DFT results

r²SCAN predicts that orthorhombic Zn$_2$IrSc [No. 59] has a shortest Ir–Zn distance of 2.67 Å and a shortest Sc–Zn distance of 2.73 Å.
r2SCAN+rVV10 predicts that tetragonal Bi$_4$Zn$_2$CaSr [No. 107] has a shortest Zn–Bi distance of 2.85 Å, a shortest Bi–Bi distance of 3.18 Å, a shortest Ca–Bi distance of 3.36 Å and a shortest Sr–Bi distance of 3.42 Å.
r²SCAN gives tetragonal In$_4$ZnSr$_5$ [No. 123] a shortest Sr–Zn distance of 3.42 Å and a shortest Sr–In distance of 3.50 Å.
r2SCAN+rVV10 gives triclinic C$_{14}$H$_{14}$F$_3$NO$_3$ [No. 2] a shortest H–N distance of 1.05 Å, a shortest C–H distance of 1.08 Å, a shortest C–O distance of 1.24 Å, a shortest C–F distance of 1.34 Å and a shortest C–C distance of 1.36 Å.
r²SCAN predicts that Cs2Cu3ZrF12 [R-3m] has a shortest Cu–F distance of 1.89 Å, a shortest Zr–F distance of 2.02 Å and a shortest Cs–F distance of 3.13 Å.
r²SCAN predicts that orthorhombic PtMnCuS$_4$ [No. 74] has a shortest Cu–S distance of 2.27 Å, a shortest Mn–S distance of 2.38 Å and a shortest Pt–S distance of 2.39 Å.
r²SCAN predicts that monoclinic TmHo$_2$CeN$_4$ [No. 10] has a shortest Ho–N distance of 2.43 Å, a shortest Tm–N distance of 2.43 Å and a shortest Ce–N distance of 2.45 Å.
r2SCAN+rVV10 gives Ho6FeSb2 [P-62m] a shortest Ho–Fe distance of 2.82 Å and a shortest Ho–Sb distance of 3.17 Å.
r²SCAN predicts that tetragonal SnAu$_2$Ca$_2$ [No. 127] has a shortest Au–Au distance of 2.80 Å, a shortest Ca–Au distance of 2.96 Å and a shortest Au–Sn distance of 3.10 Å.
r2SCAN+rVV10 gives tetragonal CaRb$_2$H$_2$Cl$_2$ [No. 139] a shortest Ca–H distance of 2.29 Å, a shortest Ca–Cl distance of 2.72 Å and a shortest Rb–H distance of 3.23 Å.
r²SCAN predicts that tetragonal CaBa$_5$ [No. 123] has a shortest Ba–Ca distance of 4.20 Å and a shortest Ba–Ba distance of 4.42 Å.
r2SCAN+U gives 2H-silver ferrite a shortest Fe–O distance of 2.03 Å and a shortest Ag–O distance of 2.09 Å.
r²SCAN gives CuHf2F11 [C2/c] a shortest Cu–F distance of 1.87 Å and a shortest Hf–F distance of 1.89 Å.
r2SCAN+rVV10 predicts that tetragonal In$_2$AuAgS$_4$ [No. 121] has a shortest In–S distance of 2.48 Å, a shortest Au–S distance of 2.50 Å and a shortest Ag–S distance of 2.53 Å.
r²SCAN gives rhombohedral ZnPd$_2$MgSc$_4$ [No. 166] a shortest Sc–Zn distance of 2.80 Å, a shortest Sc–Pd distance of 2.83 Å and a shortest Sc–Mg distance of 2.95 Å.
r2SCAN+rVV10 gives AgF2 [Pbcn] a shortest Ag–F distance of 2.08 Å.
r²SCAN gives cubic Fe$_5$Nb [No. 216] a shortest Fe–Fe distance of 2.38 Å and a shortest Nb–Fe distance of 2.80 Å.
r²SCAN predicts that Y4Cu3In [Pmm2] has a shortest Cu–Cu distance of 2.66 Å, a shortest Cu–In distance of 2.78 Å and a shortest Y–Cu distance of 2.83 Å.
r²SCAN predicts that Rb2KTl3F6 [C2/m] has a shortest K–F distance of 2.59 Å, a shortest Tl–F distance of 2.66 Å and a shortest Rb–F distance of 2.78 Å.
r²SCAN predicts that Li4PtRhO6 [C2] has a shortest Rh–O distance of 1.97 Å, a shortest Pt–O distance of 2.01 Å and a shortest Li–O distance of 2.05 Å.
r²SCAN gives Ce2CuO2Se2 [P42/nmc] a shortest Ce–O distance of 2.32 Å and a shortest Cu–Se distance of 2.42 Å.
r²SCAN predicts that tetragonal AuNa$_3$O$_2$ [No. 136] has a shortest Au–O distance of 2.00 Å and a shortest Na–O distance of 2.24 Å.
r²SCAN predicts that cubic AgFe$_4$Hf [No. 216] has a shortest Fe–Fe distance of 2.44 Å, a shortest Fe–Ag distance of 2.89 Å and a shortest Hf–Fe distance of 2.89 Å.
r2SCAN+rVV10 predicts that TeSe3O [P1] has a shortest Te–O distance of 1.88 Å, a shortest Se–Se distance of 2.32 Å and a shortest Te–Se distance of 2.53 Å.
r2SCAN+rVV10 predicts that monoclinic S (sulfur) [No. 5] has a shortest S–S distance of 2.06 Å.
r2SCAN+U gives orthorhombic CrSe$_3$O$_8$H [No. 62] a shortest H–O distance of 0.97 Å, a shortest Se–O distance of 1.67 Å and a shortest Cr–O distance of 1.98 Å.
r²SCAN gives Sc2PtAlS [P4/nmm] a shortest Sc–S distance of 2.55 Å and a shortest Pt–Al distance of 2.64 Å.
r²SCAN gives hexagonal Rh$_3$SrSi$_2$ [No. 191] a shortest Rh–Si distance of 2.42 Å and a shortest Sr–Si distance of 3.30 Å.
r²SCAN predicts that Mg8RhPd2 [C2/m] has a shortest Mg–Rh distance of 2.64 Å and a shortest Mg–Pd distance of 2.69 Å.
r2SCAN+rVV10 predicts that triclinic C$_{32}$H$_{32}$N$_2$O$_2$ [No. 2] has a shortest C–H distance of 1.08 Å, a shortest C–N distance of 1.16 Å, a shortest C–O distance of 1.35 Å and a shortest C–C distance of 1.37 Å.
r²SCAN predicts that cubic AlVNb$_6$ [No. 200] has a shortest Nb–Nb distance of 2.54 Å, a shortest Nb–V distance of 2.88 Å and a shortest Nb–Al distance of 2.90 Å.
r²SCAN predicts that orthorhombic Al$_2$Pd$_8$Hf [No. 71] has a shortest Pd–Al distance of 2.53 Å and a shortest Hf–Pd distance of 2.71 Å.